Simulation summary

[GFN1-xTB (tight binding)] InGaAlP3 (space group C2221, #20): cell volume (24 atoms) = 555.4 Å³, volume per atom = 23.14 Å³